First-principles data

* UFeB4 (Pbam): r2SCAN meta-GGA energy above the ground-state hull 0.0 meV per atom, E_coh 6.31 eV atom⁻¹, Fermi-level density of states 0.52 per eV per atom, bare linear specific-heat coefficient γb 7.44 mJ/(mol K²), ρ_calc 9.75 g/cm3, ΔEf with SOC -0.520 eV atom⁻¹